| Crystal | Space group | Method | Result |
|---|---|---|---|
| W4B6O15 | R3 | r2SCAN+U | unit cell volume (hexagonal axes, Z = 3) 888.0 Å³ |
| CrNiMg30O32 | P4/mmm | r2SCAN+U | unit cell volume 597.1 Å³; number of formula units Z 1 |
| Mo4AlS8 | I-4m2 | r2SCAN meta-GGA | volume of the unit cell 468.4 Å³; number of atoms in the cell 26 |
| AuNb5 | P2/m | PET-MAD-S 1.6 (machine-learned potential) | unit-cell volume (6 atoms) 107.8 Å³ |
| Al4Ag3 | Amm2 | DFT (PBEsol) | unit cell volume 233.1 Å³; number of formula units Z 2; volume per atom 16.65 Å³ |
| Cu8Pd3NiSi4 | Immm | PET-OMat-S (machine-learned potential) | unit cell volume (Z = 2) 401.3 Å³ |
| BiCdCr2 | Fmmm | DFT (PBE) | volume of the unit cell 656.6 Å³; number of atoms in the cell 32 |
| ordered Cs0.75K0.25Au | Pm-3m | B3PW91 | volume of the unit cell 398.7 Å³; number of atoms in the cell 8 |